Crystal; Symmetry; Theory; Unit cell volume (16 atoms) [Å³]
Ti3Bi; Cmcm, No. 63; PBEsol; 288.3